compound; symmetry; functional; remark; magnetic moment [μB per formula unit]
SnAlMn4Ge; P4/nmm, no. 129; r2SCAN meta-GGA; -; 0.00
NiMnSc6; P21/m, no. 11; r2SCAN meta-GGA; -; 0.00
CuHf2Sb3; P-4m2, no. 115; r2SCAN meta-GGA; -; 0.00
Cu3Cs2F8; C2/m, no. 12; r2SCAN meta-GGA; -; 0.00
Zn3MnSr; Pm-3m, no. 221; r2SCAN meta-GGA; not the ground state; 0.00
In2AlFe3Co6; Immm, no. 71; r2SCAN+rVV10; another spin order may be lower; 16.04
Ti6Al2C; Fm-3m; r2SCAN meta-GGA; -; 2.22
CoMn3; Immm, no. 71; r2SCAN meta-GGA; the magnetic order is undecided; 0.00